DFT results

formula & space group & theory & remark & result \\
\hline
BaVO$_{3}$ & Pm-3m, No. 221 & r²SCAN-L & - & net moment 1.00 μB/formula unit \\
Sr$_{2}$ZrRuO$_{6}$ & I4/m, No. 87 & DFT-PBEsol & another spin order may be lower & net moment 1.99 μB/formula unit \\
CoRu$_{3}$Sb$_{9}$Te$_{3}$ & R-3, No. 148 & DFT (r2SCAN) & - & magnetic moment 0.00 μB/formula unit \\
LaMn$_{2}$In$_{2}$B & P4/mmm, No. 123 & r²SCAN+SOC & another spin order may be lower & net moment per formula unit 5.54 μB \\
Ge2Ta9S6 & P-62m & DFT (r2SCAN) & - & total magnetic moment 0.00 μB per formula unit \\
Yb$_{2}$Ti$_{2}$O$_{7}$ & Fd-3m, No. 227 & vdW-DF-cx & - & net moment 2.00 μB/formula unit \\
InF3 & R-3c & HSE06+D3 & - & net magnetisation 0.00 μB per formula unit \\
Sr$_{4}$Zr$_{3}$(CN$_{2}$)$_{10}$ & P2$_{1}$2$_{1}$2, No. 18 & DFT (r2SCAN) & - & net magnetisation 0.00 μB per formula unit \\
Rb$_{2}$Mn$_{3}$HfF$_{12}$ & R-3m, No. 166 & DFT (r2SCAN) & another spin order may be lower & magnetic moment 5.00 μB/formula unit \\
trigonal Mg$_{3}$Bi$_{2}$ & - & DFT-PBE & - & net magnetic moment 0.00 μB/formula unit \\
FeIrAs$_{6}$ & C2/m, No. 12 & DFT (r2SCAN) & - & net magnetisation 0.00 μB per formula unit \\
Sr$_{2}$MgPtO$_{6}$ & R-3, No. 148 & DFT (r2SCAN) & - & net magnetisation 2.0 μB per formula unit \\
MnFe2PdPt2 & P4mm & DFT (LDA) & not the ground state & net magnetisation 10.65 μB per formula unit \\
lead hexaferrite (PbFe$_{12}$O$_{19}$) & - & r²SCAN+rVV10 & - & net moment per formula unit 20.00 μB \\
PtRhSe2 & R3m & rev-vdW-DF2 & - & magnetic moment 0.00 μB/formula unit \\
Rb$_{4}$CuMnF$_{8}$ & I4/mcm, No. 140 & DFT (r2SCAN) & another spin order may be lower & net magnetic moment 5.98 μB/formula unit \\
InAsF$_{6}$ & R-3m, No. 166 & r²SCAN+U & - & magnetic moment 0.00 μB per formula unit \\
ScIrS3 & Pnma & DFT (r2SCAN) & - & total spin moment 0.00 μB per formula unit \\
Ga2Al2C3 & F-43m & DFT (r2SCAN) & - & magnetic moment per formula unit 0.00 μB \\
Hf4FeSi & P4/mcc & DFT (r2SCAN) & - & net magnetisation 0.86 μB per formula unit \\
KScMnCl$_{6}$ & P312, No. 149 & DFT (LDA) & another spin order may be lower & net moment per formula unit 5.00 μB \\
MnAu$_{2}$Ga & Fm-3m, No. 225 & WC & another spin order may be lower & total magnetic moment per formula unit 3.96 μB \\
FeMnB2 & Pmn21 & DFT-PBEsol & - & net magnetic moment 3.17 μB/formula unit \\
TiMn$_{2}$Co & F-43m, No. 216 & DFT (r2SCAN) & - & net magnetic moment 1.0 μB per formula unit \\